Simulation summary

La4PSe3 (No. 65) by r2SCAN+rVV10 → energy above hull 2 meV/atom, cohesive energy 5.78 eV/atom, states at Fermi level 0.47 per eV per atom, unenhanced Sommerfeld coefficient 8.88 mJ/(mol K²), density 6.10 g/cm³
intermetallic FeCo4Ga5 (No. 123) by DFT-r2SCAN → energy above hull 75 meV/atom, cohesive energy 3.92 eV/atom, states at Fermi level 0.23 per eV per atom, unenhanced Sommerfeld coefficient 5.3 mJ/(mol K²), density 8.93 g/cm³
PaTc2Al (P4/mmm) by DFT-r2SCAN → energy above hull 11 meV/atom, cohesive energy 6.04 eV/atom, states at Fermi level 0.82 per eV per atom, unenhanced Sommerfeld coefficient 7.76 mJ/(mol K²), density 11.12 g/cm³, formation energy with spin-orbit coupling -0.452 eV/atom
LaMgAg2 (R-3m) by DFT-r2SCAN → energy above hull 9 meV/atom, cohesive energy 3.11 eV/atom, states at Fermi level 0.81 per eV per atom, unenhanced Sommerfeld coefficient 7.64 mJ/(mol K²), density 6.54 g/cm³
intermetallic Ti5Al2 (No. 12) by DFT-r2SCAN → energy above hull 39 meV/atom, cohesive energy 4.65 eV/atom, states at Fermi level 0.69 per eV per atom, unenhanced Sommerfeld coefficient 11.34 mJ/(mol K²), density 4.16 g/cm³
intermetallic TaMo10 (No. 12) by DFT-r2SCAN → energy above hull 4 meV/atom, cohesive energy 5.89 eV/atom, states at Fermi level 0.47 per eV per atom, unenhanced Sommerfeld coefficient 12.3 mJ/(mol K²), density 10.88 g/cm³, formation energy with spin-orbit coupling -0.051 eV/atom
intermetallic MoPd4Ag (No. 47) by DFT-r2SCAN → energy above hull 12 meV/atom, cohesive energy 4.22 eV/atom, states at Fermi level 0.56 per eV per atom, unenhanced Sommerfeld coefficient 7.86 mJ/(mol K²), density 11.44 g/cm³
intermetallic La6Cu5Ga (No. 65) by DFT-r2SCAN → energy above hull 60 meV/atom, cohesive energy 4.02 eV/atom, states at Fermi level 0.71 per eV per atom, unenhanced Sommerfeld coefficient 20.0 mJ/(mol K²), density 6.85 g/cm³
ScCu2Sb2O4Se2 (No. 139) by r2SCAN+rVV10 → energy above hull 14 meV/atom, cohesive energy 4.68 eV/atom, states at Fermi level 0.17 per eV per atom, unenhanced Sommerfeld coefficient 4.5 mJ/(mol K²), density 6.42 g/cm³, formation energy with spin-orbit coupling -1.506 eV/atom
Na3PdAs3 (C2/m) by DFT-r2SCAN → energy above hull 43 meV/atom, cohesive energy 2.78 eV/atom, states at Fermi level 0.30 per eV per atom, unenhanced Sommerfeld coefficient 4.97 mJ/(mol K²), density 4.50 g/cm³
Ir2Si3 (P63/mmc) by DFT-r2SCAN → energy above hull 111 meV/atom, cohesive energy 6.22 eV/atom, states at Fermi level 0.29 per eV per atom, unenhanced Sommerfeld coefficient 3.45 mJ/(mol K²), density 10.24 g/cm³, formation energy with spin-orbit coupling -0.561 eV/atom
Ca3NTe (No. 221) by DFT-r2SCAN → energy above hull 115 meV/atom, cohesive energy 3.87 eV/atom, states at Fermi level 0.31 per eV per atom, unenhanced Sommerfeld coefficient 3.70 mJ/(mol K²), density 3.82 g/cm³, formation energy with spin-orbit coupling -1.200 eV/atom
La3Cu2Ag (P4/mmm) by DFT-r2SCAN → energy above hull 39 meV/atom, cohesive energy 3.90 eV/atom, states at Fermi level 0.74 per eV per atom, unenhanced Sommerfeld coefficient 10.44 mJ/(mol K²), density 7.10 g/cm³
LaCuAgIn (F-43m) by DFT-r2SCAN → energy above hull 85 meV/atom, cohesive energy 3.60 eV/atom, states at Fermi level 0.35 per eV per atom, unenhanced Sommerfeld coefficient 3.32 mJ/(mol K²), density 8.09 g/cm³
SrCaLa2Se4 (P2/m) by r2SCAN+rVV10 → energy above hull 56 meV/atom, cohesive energy 5.19 eV/atom, states at Fermi level 0.43 per eV per atom, unenhanced Sommerfeld coefficient 8.16 mJ/(mol K²), density 5.36 g/cm³
cesium actinium protactinium telluride (Cs3Ac2PaTe6) (No. 12) by r2SCAN+rVV10 → energy above hull 30 meV/atom, cohesive energy 4.21 eV/atom, states at Fermi level 0.50 per eV per atom, unenhanced Sommerfeld coefficient 14.3 mJ/(mol K²), density 5.83 g/cm³, formation energy with spin-orbit coupling -1.540 eV/atom
V12PdSn3 (Pmmm) by DFT-r2SCAN → energy above hull 33 meV/atom, cohesive energy 4.49 eV/atom, states at Fermi level 0.99 per eV per atom, unenhanced Sommerfeld coefficient 37.3 mJ/(mol K²), density 7.36 g/cm³, formation energy with spin-orbit coupling -0.121 eV/atom
YMg14Si (Amm2) by DFT-r2SCAN → energy above hull 110 meV/atom, cohesive energy 2.06 eV/atom, states at Fermi level 0.39 per eV per atom, unenhanced Sommerfeld coefficient 14.9 mJ/(mol K²), density 2.11 g/cm³
intermetallic Y2RhPtGa4 (No. 38) by DFT-r2SCAN → energy above hull 23 meV/atom, cohesive energy 4.77 eV/atom, states at Fermi level 0.49 per eV per atom, unenhanced Sommerfeld coefficient 9.36 mJ/(mol K²), density 8.59 g/cm³, formation energy with spin-orbit coupling -0.927 eV/atom
titanium molybdenum carbide (Ti3MoC4) (No. 166) by DFT-r2SCAN → energy above hull 62 meV/atom, cohesive energy 7.02 eV/atom, states at Fermi level 0.24 per eV per atom, unenhanced Sommerfeld coefficient 4.56 mJ/(mol K²), density 5.88 g/cm³
Al3RhScY2Si2 (No. 38) by DFT-r2SCAN → energy above hull 7 meV/atom, cohesive energy 5.10 eV/atom, states at Fermi level 0.28 per eV per atom, unenhanced Sommerfeld coefficient 5.94 mJ/(mol K²), density 4.61 g/cm³
intermetallic Ti2MoNi (No. 225) by DFT-r2SCAN → energy above hull 0.0 meV/atom, cohesive energy 5.19 eV/atom, states at Fermi level 0.48 per eV per atom, unenhanced Sommerfeld coefficient 4.56 mJ/(mol K²), density 7.24 g/cm³
intermetallic Ag2Au3 (No. 139) by DFT-r2SCAN → energy above hull 6 meV/atom, cohesive energy 3.27 eV/atom, states at Fermi level 0.26 per eV per atom, unenhanced Sommerfeld coefficient 3.05 mJ/(mol K²), density 15.4 g/cm³, formation energy with spin-orbit coupling -0.063 eV/atom
intermetallic BaInSn4 (No. 216) by DFT-r2SCAN → energy above hull 143 meV/atom, cohesive energy 3.14 eV/atom, states at Fermi level 0.43 per eV per atom, unenhanced Sommerfeld coefficient 6.12 mJ/(mol K²), density 6.60 g/cm³, formation energy with spin-orbit coupling -0.222 eV/atom
intermetallic ZrPdIn (No. 194) by DFT-r2SCAN → energy above hull 34 meV/atom, cohesive energy 4.71 eV/atom, states at Fermi level 0.50 per eV per atom, unenhanced Sommerfeld coefficient 3.54 mJ/(mol K²), density 9.12 g/cm³
intermetallic SrIr (No. 166) by r2SCAN+rVV10 → energy above hull 42 meV/atom, cohesive energy 5.03 eV/atom, states at Fermi level 0.73 per eV per atom, unenhanced Sommerfeld coefficient 3.44 mJ/(mol K²), density 7.07 g/cm³, formation energy with spin-orbit coupling -0.256 eV/atom
AuY8Te4Se3 (No. 166) by r2SCAN+rVV10 → energy above hull 19 meV/atom, cohesive energy 5.23 eV/atom, states at Fermi level 0.52 per eV per atom, unenhanced Sommerfeld coefficient 19.5 mJ/(mol K²), density 6.41 g/cm³, formation energy with spin-orbit coupling -1.693 eV/atom
Th2Ni17-type Ni17Gd2 by DFT-r2SCAN → energy above hull 15 meV/atom, cohesive energy 4.74 eV/atom, states at Fermi level 1.00 per eV per atom, unenhanced Sommerfeld coefficient 44.6 mJ/(mol K²), density 9.32 g/cm³; vs observed: density 8.796 g/cm³ (from lattice constants)
AgBi2Se4 (C2/m) by r2SCAN+rVV10 → energy above hull 71 meV/atom, cohesive energy 3.00 eV/atom, states at Fermi level 0.67 per eV per atom, unenhanced Sommerfeld coefficient 11.13 mJ/(mol K²), density 7.33 g/cm³, formation energy with spin-orbit coupling -0.203 eV/atom
intermetallic Li3Pd (No. 225) by DFT-r2SCAN → energy above hull 6 meV/atom, cohesive energy 2.47 eV/atom, states at Fermi level 0.25 per eV per atom, unenhanced Sommerfeld coefficient 2.36 mJ/(mol K²), density 3.65 g/cm³
lanthanum cobalt arsenide (LaCo6As4) (No. 187) by DFT-r2SCAN → energy above hull 129 meV/atom, cohesive energy 4.30 eV/atom, states at Fermi level 0.54 per eV per atom, unenhanced Sommerfeld coefficient 14.0 mJ/(mol K²), density 8.50 g/cm³
intermetallic Ca4Ag3Au2 (No. 164) by DFT-r2SCAN → energy above hull 58 meV/atom, cohesive energy 3.13 eV/atom, states at Fermi level 0.44 per eV per atom, unenhanced Sommerfeld coefficient 9.45 mJ/(mol K²), density 6.77 g/cm³, formation energy with spin-orbit coupling -0.490 eV/atom